First-principles data

Calculations on KCN (P4mm) with r²SCAN yield a unit cell volume (3 atoms) of 59.55 Å³.
With PET-MAD-S 1.6 (machine-learned potential), we obtain for Ca2Si3C (R32) a volume of the conventional unit cell (hexagonal axes, 36 atoms) of 636.2 Å³.
Calculations on h-zirconium ruthenium phosphide (P-62m) with r²SCAN yield a unit cell volume of 137.0 Å³ and a number of formula units Z of 3.
With HSE, we obtain for Ag3PdNi (P2/m) (remark: doubtful) a unit-cell volume (10 atoms) of 161.0 Å³.
With rev-vdW-DF2, we obtain for CdGa2SnAs4 (I-42m) a unit cell volume of 426.4 Å³, a number of atoms in the cell of 16 and a volume per atom of 26.65 Å³.
With MACE-MPA-0 (machine-learned potential), we obtain for Ca2SrPBi (P4/mmm) a unit cell volume of 161.4 Å³ and a number of atoms in the cell of 5.
Calculations on Nb4V2As5 (Ibam) with GGA-PBE yield a unit cell volume (44 atoms) of 713.7 Å³.
Calculations on ZrIrBi (F-43m) with r²SCAN yield a volume of the conventional unit cell (Z = 4) of 267.5 Å³.